Computed values

DFT (PBEsol) run on LuAlSi [Cmcm] finished: unit cell volume (Z = 4) = 216.5 Å³
DFT (r2SCAN) run on ScMg2Al [Pmmm] finished: unit cell volume = 82.04 Å³, number of atoms in the cell = 4
r²SCANh run on Sr5Nb4O15 [P-3c1] finished: unit cell volume (Z = 2) = 635.0 Å³, volume per atom = 13.23 Å³
DFT (r2SCAN) run on NaSr2Co8Al6Si2 [P4/mmm] finished: unit cell volume (Z = 1) = 310.8 Å³
DFT (r2SCAN) run on SnPbGe3Si3 [Pm] finished: unit cell volume = 199.5 Å³, number of atoms in the cell = 8
DFT (r2SCAN) run on La3YRh4 [Cm] finished: unit cell volume = 366.8 Å³, number of formula units Z = 2
PET-OMAD-S (machine-learned potential) run on ordered Cu3P0.5As0.5 [P4/mmm] finished: unit cell volume (8 atoms) = 96.75 Å³
r²SCANh run on SrAgTeF [P4/nmm] finished: unit cell volume (8 atoms) = 181.5 Å³
SevenNet-l3i5 (machine-learned potential) run on Ag4Pb2HfSnSe8 [C2] finished: unit cell volume = 1001 Å³, number of formula units Z = 2, volume per atom = 31.30 Å³
SevenNet-l3i5 (machine-learned potential) run on Au2Ag3 [R-3m] finished: unit cell volume (hexagonal axes, 15 atoms) = 270.4 Å³
DFT (PBE) run on Be(BH4)H [I212121] finished: unit cell volume = 248.1 Å³, number of formula units Z = 4, volume per atom = 8.860 Å³
DFT (r2SCAN) run on Ca2Pt2Zn [C2/c] finished: unit cell volume (20 atoms) = 421.4 Å³, volume per atom = 21.07 Å³
DFT (PBEsol) run on Hf3Zr3GaSb2 [P-62m] finished: unit cell volume = 188.4 Å³, number of atoms in the cell = 9
LAK run on TaVN2 [Pmm2] finished: unit cell volume = 40.02 Å³, number of formula units Z = 1
DFT (r2SCAN) run on AgAsSe [P21] finished: unit cell volume = 143.5 Å³, number of formula units Z = 2
PET-OMat-S (machine-learned potential) run on DyNi2Si2 [I4/mmm] finished: unit cell volume = 149.1 Å³, number of formula units Z = 2, volume per atom = 14.91 Å³